Calculated properties

ordered Mg0.75Hg0.25S in P-43m, #215 was studied in r2SCAN, where its calculated E_g^dir (with SOC) equals 2.38 eV.
A random alloy of Cu2Zn0.75Mn0.25SiSe4 in Pmn2_1, #31 was studied in r2SCAN, where its enthalpy of formation equals -0.5 eV per atom.